Calculated properties

PBEsol+DMFT run on CaRh3Ge2 in P6/mmm, #191 finished: largest paramagnetic-state d-shell local moment at long times = 0.044 Bohr magnetons, highest instantaneous on-site magnetic moment of the d electrons = 1.129 Bohr magnetons, QP mass enhancement = 1.077